Computed values

r2SCAN+SOC run on ScSeS (#12) (remark: The undoped crystal's own electrons and holes change the coefficient by 10 μV/K or more up to 10¹⁹ per cm³ at 600 K and up to 10²⁰ at 900 K, and the second set's often at heavier doping and lower temperature too. Those values hang on the gap, and on giving electrons and holes the same relaxation time. r2SCAN usually makes a gap too narrow. HSE06 gives these bands a gap of 0.89 eV) finished: zero-doping Seebeck coefficient at 300 K in the third most conductive principal direction = -269 uV/K, zero-doping Seebeck coefficient at 600 K in the third most conductive principal direction = -148 uV/K, zero-doping Seebeck coefficient at 900 K in the third most conductive principal direction = -148 uV/K
r2SCAN+SOC run on Mg₂Rh₅GeB₂ (#127) (remark: The undoped crystal's own electrons and holes change the coefficient by 10 μV/K or more up to 10²⁰ per cm³ at 300 K, up to 10²⁰ at 600 K and up to 10²¹ at 900 K, and the second set's often at heavier doping and lower temperature too. Those values hang on the overlap, and on giving electrons and holes the same relaxation time. r2SCAN can close a real gap) finished: thermoelectric power of the undoped crystal parallel to the a axis at 300 K = 18 uV/K, thermoelectric power of the undoped crystal parallel to the a axis at 600 K = 14 uV/K, thermoelectric power of the undoped crystal parallel to the a axis at 900 K = 10 uV/K, thermoelectric power of the undoped crystal parallel to the c axis at 300 K = 26 uV/K, thermoelectric power of the undoped crystal parallel to the c axis at 600 K = 39 uV/K, thermoelectric power of the undoped crystal parallel to the c axis at 900 K = 47 uV/K
r2SCAN+SOC run on TiSe5 (Cmcm) (remark: The undoped crystal's own electrons and holes change the coefficient by 10 μV/K or more up to 10¹⁹ per cm³ at 300 K, up to 10¹⁹ at 600 K and up to 10²⁰ at 900 K, and the second set's often at heavier doping and lower temperature too. Those values, of which some even have their sign reversed, hang on the gap, and on giving electrons and holes the same relaxation time. r2SCAN usually makes a gap too narrow) finished: thermoelectric power of the undoped crystal parallel to the c axis at 300 K = 134 uV/K, thermoelectric power of the undoped crystal parallel to the c axis at 600 K = 77 uV/K, thermoelectric power of the undoped crystal parallel to the c axis at 900 K = 42 uV/K
HSE06+SOC run on SrBiO3 (R-3c) finished: thermoelectric power of the undoped crystal parallel to the a axis at 300 K = 4 uV/K, thermoelectric power of the undoped crystal parallel to the a axis at 600 K = 6 uV/K, thermoelectric power of the undoped crystal parallel to the a axis at 900 K = 6 uV/K, thermoelectric power of the undoped crystal parallel to the c axis at 300 K = 6 uV/K, thermoelectric power of the undoped crystal parallel to the c axis at 600 K = 10 uV/K, thermoelectric power of the undoped crystal parallel to the c axis at 900 K = 10 uV/K
HSE06+SOC run on Sr₂Ca₃Sb₄ (#14) finished: zero-doping Seebeck coefficient at 300 K in the third most conductive principal direction = 343 uV/K, zero-doping Seebeck coefficient at 600 K in the third most conductive principal direction = 174 uV/K, zero-doping Seebeck coefficient at 900 K in the third most conductive principal direction = 126 uV/K
HSE06+SOC run on chalcopyrite BeSiAs₂ finished: intrinsic thermopower at 900 K = -59 uV/K
r2SCAN+SOC run on tungsten ditelluride (WTe₂) (#187) (remark: The undoped crystal's own electrons and holes change the coefficient by 10 μV/K or more up to 10¹⁹ per cm³ at 900 K, and the second set's often at heavier doping and lower temperature too. Those values hang on the gap, and on giving electrons and holes the same relaxation time. r2SCAN usually makes a gap too narrow) finished: intrinsic thermopower at 600 K = -60 uV/K, intrinsic thermopower at 900 K = -74 uV/K
r2SCAN+SOC run on half-Heusler HoPtBi (remark: The undoped crystal's own electrons and holes change the coefficient by 10 μV/K or more up to 10¹⁹ per cm³ at 300 K, up to 10²⁰ at 600 K and up to 10²⁰ at 900 K, and the second set's often at heavier doping and lower temperature too. Those values, of which some even have their sign reversed, hang on the overlap, and on giving electrons and holes the same relaxation time. In the DFT code and without spin-orbit coupling, HSE06 gives these bands no gap) finished: intrinsic thermopower at 300 K = -64 uV/K, intrinsic thermopower at 600 K = -61 uV/K, intrinsic thermopower at 900 K = -58 uV/K
r2SCAN+SOC run on Ba₂AgSi₃ (#70) (remark: The undoped crystal's own electrons and holes change the coefficient by 10 μV/K or more up to 10¹⁹ per cm³ at 300 K, up to 10²⁰ at 600 K and up to 10²¹ at 900 K, and the second set's often at heavier doping and lower temperature too. Those values, of which some even have their sign reversed, hang on the gap, and on giving electrons and holes the same relaxation time. r2SCAN usually makes a gap too narrow) finished: thermoelectric power of the undoped crystal parallel to the c axis at 300 K = 114 uV/K, thermoelectric power of the undoped crystal parallel to the c axis at 600 K = 60 uV/K
HSE06+SOC run on rock-salt scandium arsenide finished: intrinsic thermopower at 300 K = -5 uV/K, intrinsic thermopower at 600 K = -10 uV/K, intrinsic thermopower at 900 K = -15 uV/K
HSE06+SOC run on kermesite (antimony oxysulfide) finished: intrinsic thermopower at 900 K = -663 uV/K
HSE06+SOC run on La3Ta2N5Se2 (I4/mmm) finished: thermoelectric power of the undoped crystal parallel to the a axis at 600 K = -324 uV/K, thermoelectric power of the undoped crystal parallel to the a axis at 900 K = -236 uV/K, thermoelectric power of the undoped crystal parallel to the c axis at 600 K = 880 uV/K, thermoelectric power of the undoped crystal parallel to the c axis at 900 K = 648 uV/K
r2SCAN+SOC run on La₄O₄Se₂S (#38) finished: thermoelectric power of the undoped crystal parallel to the a axis at 900 K = -803 uV/K, undoped b-axis Seebeck coefficient at 900 K = 692 uV/K
r2SCAN+SOC run on KPt₂Se₃ (#166) (remark: The undoped crystal's own electrons and holes change the coefficient by 10 μV/K or more up to 10¹⁹ per cm³ at 900 K, and the second set's often at heavier doping and lower temperature too. Those values, of which some even have their sign reversed, hang on the gap, and on giving electrons and holes the same relaxation time. r2SCAN usually makes a gap too narrow. HSE06 gives these bands a gap of 1.44 eV) finished: thermoelectric power of the undoped crystal parallel to the a axis at 600 K = -538 uV/K, thermoelectric power of the undoped crystal parallel to the a axis at 900 K = -398 uV/K, thermoelectric power of the undoped crystal parallel to the c axis at 600 K = -391 uV/K, thermoelectric power of the undoped crystal parallel to the c axis at 900 K = -348 uV/K
r2SCAN+SOC run on CuAlTeS (#24) (remark: The undoped crystal's own electrons and holes change the coefficient by 10 μV/K or more up to 10¹⁸ per cm³ at 900 K, and the second set's often at heavier doping and lower temperature too. Those values hang on the gap, and on giving electrons and holes the same relaxation time. r2SCAN usually makes a gap too narrow. HSE06 gives these bands a gap of 1.65 eV) finished: intrinsic thermopower at 600 K = -550 uV/K, intrinsic thermopower at 900 K = -387 uV/K
r2SCAN+SOC run on BaYCuSe₃ (#63) (remark: The undoped crystal's own electrons and holes change the coefficient by 10 μV/K or more up to 10¹⁸ per cm³ at 900 K, and the second set's often at heavier doping and lower temperature too. Those values hang on the gap, and on giving electrons and holes the same relaxation time. r2SCAN usually makes a gap too narrow. HSE06 gives these bands a gap of 1.68 eV) finished: intrinsic thermopower at 600 K = -252 uV/K, intrinsic thermopower at 900 K = -249 uV/K
HSE06+SOC run on ScTaS₄ (#10) finished: Seebeck coefficient S of the undoped material in its most conductive direction at 600 K = -541 uV/K, Seebeck coefficient S of the undoped material in its most conductive direction at 900 K = -381 uV/K, intrinsic Seebeck coefficient along the second most conductive axis at 600 K = 677 uV/K, intrinsic Seebeck coefficient along the second most conductive axis at 900 K = 522 uV/K, zero-doping Seebeck coefficient at 600 K in the third most conductive principal direction = 586 uV/K, zero-doping Seebeck coefficient at 900 K in the third most conductive principal direction = 529 uV/K
HSE06+SOC run on Hf₃Pt₄Bi₂Sb₂ (#121) finished: thermoelectric power of the undoped crystal parallel to the a axis at 600 K = -187 uV/K, thermoelectric power of the undoped crystal parallel to the a axis at 900 K = -143 uV/K, thermoelectric power of the undoped crystal parallel to the c axis at 600 K = -54 uV/K, thermoelectric power of the undoped crystal parallel to the c axis at 900 K = 26 uV/K
r2SCAN+SOC run on Na2PdP2O7 (C2/c) (remark: The holes are so heavy that they may hop rather than move in bands, which the calculation assumes) finished: Seebeck coefficient S of the undoped material in its most conductive direction at 900 K = 125 uV/K, intrinsic Seebeck coefficient along the second most conductive axis at 900 K = -1075 uV/K, zero-doping Seebeck coefficient at 900 K in the third most conductive principal direction = -990 uV/K
r2SCAN+SOC run on La₃SbO₃ (#12) (remark: The undoped crystal's own electrons and holes change the coefficient by 10 μV/K or more up to 10¹⁸ per cm³ at 900 K, and the second set's often at heavier doping and lower temperature too. Those values hang on the gap, and on giving electrons and holes the same relaxation time. r2SCAN usually makes a gap too narrow. HSE06 gives these bands a gap of 1.26 eV) finished: Seebeck coefficient S of the undoped material in its most conductive direction at 600 K = 899 uV/K, Seebeck coefficient S of the undoped material in its most conductive direction at 900 K = 634 uV/K, intrinsic Seebeck coefficient along the second most conductive axis at 600 K = -795 uV/K, intrinsic Seebeck coefficient along the second most conductive axis at 900 K = -586 uV/K, zero-doping Seebeck coefficient at 600 K in the third most conductive principal direction = -754 uV/K, zero-doping Seebeck coefficient at 900 K in the third most conductive principal direction = -585 uV/K
HSE06+SOC run on beta-zirconium monosilicide finished: thermoelectric power of the undoped crystal parallel to the a axis at 300 K = -6 uV/K, thermoelectric power of the undoped crystal parallel to the a axis at 600 K = -13 uV/K, thermoelectric power of the undoped crystal parallel to the a axis at 900 K = -21 uV/K, undoped b-axis Seebeck coefficient at 300 K = -17 uV/K, undoped b-axis Seebeck coefficient at 600 K = -32 uV/K, undoped b-axis Seebeck coefficient at 900 K = -45 uV/K
r2SCAN+SOC run on ErBi2O4Cl (P4/mmm) finished: thermoelectric power of the undoped crystal parallel to the a axis at 900 K = -662 uV/K, thermoelectric power of the undoped crystal parallel to the c axis at 900 K = -512 uV/K
r2SCAN+SOC run on MgHg₂CdTe₄ (#121) (remark: The undoped crystal's own electrons and holes change the coefficient by 10 μV/K or more up to 10¹⁸ per cm³ at 600 K and up to 10¹⁹ at 900 K, and the second set's often at heavier doping and lower temperature too. Those values, of which some even have their sign reversed, hang on the gap, and on giving electrons and holes the same relaxation time. r2SCAN usually makes a gap too narrow. HSE06 gives these bands a gap of 0.85 eV) finished: intrinsic thermopower at 300 K = -663 uV/K, intrinsic thermopower at 600 K = -319 uV/K, intrinsic thermopower at 900 K = -209 uV/K